DFT results

Task: estimate the r2SCAN+D3(BJ) result for InGa7Se6S2 in P3m1 (+2% uniaxial strain along [11-20], other dimensions held).
Answer: min. optical phonon freq. at Γ (imag. as negative) 11.30 cm⁻¹

Q: What does r2SCAN give for vanadium gallium germanide (V4GaGe) in P4/mmm (+2% biaxial strain in the (001) plane, other dimensions held)?
A: The min. optical phonon freq. at Γ (imag. as negative) is 126.7 cm⁻¹.

Task: estimate the PBEsol result for CoGeO3 in R32.
Answer: min. optical phonon freq. at Γ (imag. as negative) 152.7 cm⁻¹

Task: estimate the r2SCAN result for lead titanium oxide (Pb2Ti3O8) in C2/m (+0.5% biaxial strain in the (010) plane).
Answer: min. optical phonon freq. at Γ (imag. as negative) 70.60 cm⁻¹, one-third of the trace of the high-frequency dielectric tensor 5.543 and polarization-averaged long-wavelength refractive index 2.354

Task: estimate the PBEsol result for Ca4SSe3 in Cmmm.
Answer: min. optical phonon freq. at Γ (imag. as negative) 87.34 cm⁻¹, one-third of the trace of the high-frequency dielectric tensor 5.691 and polarization-averaged long-wavelength refractive index 2.386

Task: estimate the r2SCAN result for LaCu2BiO2Se2 in P4mm (+1.5% biaxial strain in the (100) plane, other dimensions held).
Answer: min. optical phonon freq. at Γ (imag. as negative) 26.17 cm⁻¹

Q: What does MACE-MPA-0 (machine-learned potential) give for NiAgCuAl intermetallic in Pmmm?
A: The min. optical phonon freq. at Γ (imag. as negative) is 92.22 cm⁻¹.

Task: estimate the MACE-MPA-0 (machine-learned potential) result for tantalum selenide (Ta2Se3) in P2_1/m (+1.2% biaxial strain in the (100) plane).
Answer: min. optical phonon freq. at Γ (imag. as negative) 60.59 cm⁻¹